We ran r²SCAN+rVV10 on Sr2Pd3AuBi4 (space group P-4m2) and found that its resistivity times mean free path along worst axis is 31.4 ×10⁻¹⁶ Ω m².